formula; symmetry; case; method; result; experiment
sphalerite-type CdTe; -; +2% biaxial strain parallel to (001), zero out-of-plane strain; DFT-PBEsol; lowest Γ-point phonon frequency excluding acoustic modes (imaginary reported as negative) 131.0 cm^-1; -
corundum-type In₂O₃; R-3c, rhombohedral; -2.4% biaxial strain parallel to (0001), zero out-of-plane strain; DFT-PBEsol; "lowest Γ-point phonon frequency excluding acoustic modes (imaginary reported as negative) 126.4 cm^-1; ⟨ε∞⟩ 4.772; direction-averaged n(0) 2.185"; "unstrained In2O3 (Ia-3): refractive index 1.95 (at 1250 nm); unstrained In2O3 (bixbyite, Ia-3): electronic permittivity 4.6"
TaNb₂; Fd-3m, cubic; -; DFT-PBEsol; "lowest Γ-point phonon frequency excluding acoustic modes (imaginary reported as negative) 128.2 cm^-1; electron-phonon coupling constant λ 0.358; electronic MFP λe (T = 300 K) 5.724 nm"; -
β-brass (CuZn); Pm-3m; +2% biaxial strain in the (111) plane; DFT-PBEsol; lowest Γ-point phonon frequency excluding acoustic modes (imaginary reported as negative) 186.4 cm^-1; -
t-ZrO₂; -; uniaxial [110] strain of +1%; DFT-PBEsol; "lowest Γ-point phonon frequency excluding acoustic modes (imaginary reported as negative) 106.3 cm^-1; lattice thermal conductivity (κxx + κyy + κzz)/3 at 300 K 5.052 W/mK; κL perpendicular to c at 300 K 5.605 W/mK; κL along the c axis at 300 K 3.946 W/mK; directionally averaged lattice thermal conductivity at 300 K without isotope scattering 5.068 W/mK"; "unstrained ZrO2 (P42/nmc): thermal conductivity 2.3 W/(m K) (TZP ceramic); unstrained ZrO2 (tetragonal, P42/nmc): thermal conductivity 2.5 W/(m K) (ceramic, 293 K, Y2O3-stabilised (Y-TZP))"
MgCuO₂; R3m, rhombohedral; -; MACE-MPA-0 (machine-learned potential); lowest Γ-point phonon frequency excluding acoustic modes (imaginary reported as negative) 105.3 cm^-1; -
YSn3; Pm-3m; on the lattice of YIn3; SevenNet-l3i5 (machine-learned potential); lowest Γ-point phonon frequency excluding acoustic modes (imaginary reported as negative) 57.56 cm^-1; -
TiAgGa₂; P4/mmm, tetragonal; -; DFT-PBEsol; "lowest Γ-point phonon frequency excluding acoustic modes (imaginary reported as negative) 110.6 cm^-1; basal-plane resistivity due to electron-phonon scattering at 300 K 17.61 μΩ-cm; phonon-limited resistivity along the c axis at 300 K 10.79 μΩ-cm; electron-phonon coupling constant λ 0.225; electronic MFP λe (T = 300 K) 10.62 nm"; -
cubic Cs₂AgInCl₆; -; -; DFT-PBEsol; lowest Γ-point phonon frequency excluding acoustic modes (imaginary reported as negative) 35.80 cm^-1; -
Ti₄W₂AlSn; R-3m, rhombohedral; -; SevenNet-l3i5 (machine-learned potential); lowest Γ-point phonon frequency excluding acoustic modes (imaginary reported as negative) 65.86 cm^-1; -
Ga₂AlP₂N; I-4m2, tetragonal; -; PET-OMat-S (machine-learned potential); lowest Γ-point phonon frequency excluding acoustic modes (imaginary reported as negative) 114.9 cm^-1; -
AgCuSn; R3m, rhombohedral; -; PET-MAD-S 1.6 (machine-learned potential); lowest Γ-point phonon frequency excluding acoustic modes (imaginary reported as negative) 65.98 cm^-1; -
Pd2CuSb; P3m1; -; PET-OMat-S (machine-learned potential); lowest Γ-point phonon frequency excluding acoustic modes (imaginary reported as negative) 65.81 cm^-1; -
AlB2-type TiB2; P6/mmm; -; DFT-PBEsol; lowest Γ-point phonon frequency excluding acoustic modes (imaginary reported as negative) 526.1 cm^-1; -
Zn2SeTe; P-4m2; at 4 GPa; DFT-PBEsol; "lowest Γ-point phonon frequency excluding acoustic modes (imaginary reported as negative) 54.36 cm^-1; lattice thermal conductivity (κxx + κyy + κzz)/3 at 300 K 12.40 W/mK; κL perpendicular to c at 300 K 12.79 W/mK; κL along the c axis at 300 K 11.63 W/mK; directionally averaged lattice thermal conductivity at 300 K without isotope scattering 12.96 W/mK"; -
PtRh; P-3m1, trigonal; -; DFT-PBEsol; "lowest Γ-point phonon frequency excluding acoustic modes (imaginary reported as negative) 44.68 cm^-1; basal-plane resistivity due to electron-phonon scattering at 300 K 12.79 μΩ-cm; phonon-limited resistivity along the c axis at 300 K 15.65 μΩ-cm; electron-phonon coupling constant λ 0.548; electronic MFP λe (T = 300 K) 3.981 nm"; -
GaB2N2P; P3m1; -; PET-OMat-S (machine-learned potential); lowest Γ-point phonon frequency excluding acoustic modes (imaginary reported as negative) 108.6 cm^-1; -
ordered CdS₀.₅Te₀.₅; R-3m, rhombohedral; -; DFT-PBEsol; lowest Γ-point phonon frequency excluding acoustic modes (imaginary reported as negative) 61.26 cm^-1; -
half-Heusler ZrNiSn; F-43m; -; DFT-PBE; lowest Γ-point phonon frequency excluding acoustic modes (imaginary reported as negative) 191.7 cm^-1; -
TiAl₂Ru₃; P4/mmm, tetragonal; -; DFT-PBEsol; "lowest Γ-point phonon frequency excluding acoustic modes (imaginary reported as negative) 121.1 cm^-1; basal-plane resistivity due to electron-phonon scattering at 300 K 10.52 μΩ-cm; phonon-limited resistivity along the c axis at 300 K 13.28 μΩ-cm; electron-phonon coupling constant λ 0.389; electronic MFP λe (T = 300 K) 8.069 nm"; -
SiC; P-6m2, hexagonal; -1.5% biaxial strain parallel to (0001), zero out-of-plane strain; DFT (LDA); lowest Γ-point phonon frequency excluding acoustic modes (imaginary reported as negative) 71.63 cm^-1; -
MoP; P-6m2, hexagonal; +4.5% biaxial strain parallel to (10-10), zero out-of-plane strain; DFT-r2SCAN; lowest Γ-point phonon frequency excluding acoustic modes (imaginary reported as negative) 321.1 cm^-1; -
MgCd4O5; R3m; -; DFT (LDA); lowest Γ-point phonon frequency excluding acoustic modes (imaginary reported as negative) 28.18 cm^-1; -
NiGa₂; P-3m1, trigonal; using the NiAl₂ cell parameters; MACE-MPA-0 (machine-learned potential); lowest Γ-point phonon frequency excluding acoustic modes (imaginary reported as negative) 77.97 cm^-1; -